Calculations on Ba4PSb3Zn2 (space group Cm, #8) with PET-MAD-S 1.6 (machine-learned potential) yield a conventional cell volume of 678.6 Å³ and a number of formula units Z of 2. With HSE06, we obtain for the potassium sodium oxide KNa5O3 (space group P3m1, #156) a conventional cell volume of 141.2 Å³ and a number of formula units Z of 1. With r2SCAN, we obtain for NaFeN (space group P42/mmc) a unit cell volume (Z = 2) of 84.12 Å³. Calculations on zinc blende CSn with PET-MAD-S 1.6+D3(BJ) (machine-learned potential) yield a unit cell volume of 127.5 Å³ and a number of atoms in the cell of 8.